Simulation summary

- Fe5CoB2 (Pmmm), (017) facet: DFT (r2SCAN) surface energy 2.64 J m-2
- Ag2In2Te3S (C2): r²SCAN+rVV10 distance to the convex hull 22 meV atom⁻¹, cohesive energy 3.15 eV atom⁻¹, density 5.79 g/cm^3, E_form (SOC) -0.364 eV atom⁻¹